triclinic CaGe2O5 / PBEsol / unit cell volume: 182.2 Å³ / number of atoms in the cell: 16
CuAlBr4 (space group #112) / HSE06+D3 / unit cell volume (Z = 2): 330.5 Å³
Zn2HfS4 (space group #164) / r2SCAN+rVV10 / cell volume V: 149.2 Å³ / number of atoms in the cell: 7
Rb2HfF6 (space group #164) / r2SCAN / volume of the conventional unit cell (9 atoms): 154.2 Å³
InAl7N5As2P (space group #6) / MACE-MPA-0 (machine-learned potential) / cell volume: 239.3 Å³ / number of formula units Z: 1
Pr2TeSe2 (space group #122) / r2SCAN+rVV10 / conventional cell volume: 2317 Å³ / number of atoms in the cell: 80
NbMo3 (space group #123) / PET-OMat-S (machine-learned potential) / volume of the conventional unit cell: 65.39 Å³ / number of formula units Z: 1 / volume per atom: 16.35 Å³
CrPt4Cu3 (space group I4/mmm) / r2SCAN / cell volume V: 219.0 Å³ / number of formula units Z: 2
TaSiN2H (space group P3m1) / r2SCAN+rVV10 / unit cell volume: 53.35 Å³ / number of formula units Z: 1
Ni6ZnB3 (space group Cmc21) / r2SCAN / unit cell volume (Z = 4): 381.2 Å³
AcCoSi (space group #198) / r2SCAN / unit cell volume (Z = 4): 253.2 Å³
FePS (space group P21/c) / PET-OMat-S (machine-learned potential) / unit cell volume: 158.3 Å³ / number of atoms in the cell: 12